Computed values

- trigonal TlLu17Ga18O54 (thallium lutetium gallium oxide) [P3m1, No. 156]: r²SCAN cell volume (Z = 1) 1073 Å³
- cubic Rb2InBiCl6 (rubidium indium bismuth chloride) [Fm-3m, No. 225]: PET-OMat-S (machine-learned potential) cell volume (Z = 4) 1490 Å³